Computed values

[r²SCAN+rVV10] Cmcm Sr2Ta2O7(010) on Fd-3m Ge(110): work of interfacial separation = 0.680 J/m^2, minimum interfacial distance = 2.10 Å, interfacial dipole energy = -1.47 eV
[r²SCAN+rVV10] Ru(0001)/Si2N2O(110) (remark: this method failed its lab check): work of separation (WoS) = 2.19 J/m^2, work of adhesion Wad (at most 2γ_metal) = 2.19 J/m^2, wetting angle = 109 degrees